We ran HSE on monoclinic Ag2Ga2SeS3 [C2] and found that its unit-cell volume is 361.0 Å³ and its number of formula units Z is 2.
We ran vdW-DF-C09 on LaZnAl2Ge [I4mm] and found that its unit-cell volume is 197.5 Å³ and its number of atoms in the cell is 10.
When tetragonal Ba2HfPbO6 [P4/mmm] is calculated with PET-OMAD-S+D3(BJ) (machine-learned potential), the unit-cell volume is 147.3 Å³, the number of formula units Z is 1 and the volume per atom is 14.73 Å³.
We ran HSE on monoclinic Pb2HgTe2Cl2 [C2/m] (remark: doubtful: it relaxed to a cell whose proportions differ from the given one's by over 8%) and found that its unit-cell volume is 519.0 Å³ and its number of atoms in the cell is 14.
We ran PBE+D3 on tetragonal CdSnO2 [P4mm] and found that its unit-cell volume is 69.41 Å³ and its number of atoms in the cell is 4.
When monoclinic Mg2LiInSe4 [Cm] is calculated with SG4, the unit-cell volume (Z = 2) is 414.4 Å³.
When tetragonal Sc2MgTiO [P4/mmm] is calculated with r²SCAN, the unit-cell volume (Z = 1) is 84.55 Å³ and the volume per atom is 16.91 Å³.
We ran r²SCAN on cubic Fe6InAlH2 [Fm-3m] and found that its unit-cell volume is 433.6 Å³, its number of formula units Z is 4 and its volume per atom is 10.84 Å³.
We ran r2SCAN+rVV10 on orthorhombic Zr4NiCu [Cmmm] and found that its unit-cell volume (12 atoms) is 224.4 Å³ and its volume per atom is 18.70 Å³.
We ran HSE on hexagonal BaPt3Ag2 [P6/mmm] and found that its unit-cell volume (Z = 1) is 121.7 Å³ and its volume per atom is 20.28 Å³.
We ran PET-OMAD-S (machine-learned potential) on monoclinic La2PtSi [P21/m] and found that its unit-cell volume is 200.2 Å³ and its number of atoms in the cell is 8.
When LaTaN3 [P1] is calculated with r²SCAN, the unit-cell volume is 136.1 Å³ and the number of atoms in the cell is 10.
When orthorhombic Hf2MnN [Cmcm] is calculated with r²SCAN, the unit-cell volume (Z = 4) is 245.6 Å³.
When trigonal Zn3SeTe2 [P3m1] is calculated with PET-OMat-S (machine-learned potential), the unit-cell volume (Z = 1) is 165.4 Å³.
When Ti8C5 [R-3m] is calculated with GGA-PBEsol, the unit-cell volume (hexagonal axes) is 470.7 Å³ and the number of atoms in the cell is 39.
We ran OFR2 on tetragonal Pt5InP [P4/mmm] and found that its unit-cell volume (Z = 1) is 109.4 Å³.